## ZnTaO3F (space group P-1)
HSE06 results
calculated least direct gap: 6.18 eV
calculated band gap with spin-orbit coupling: 6.00 eV
calculated least direct gap with spin-orbit coupling: 6.16 eV

## triclinic RbAuBr6 (space group P-1)
HSE06 results
calculated least direct gap: 2.26 eV
calculated band gap with spin-orbit coupling: 2.05 eV
calculated least direct gap with spin-orbit coupling: 2.22 eV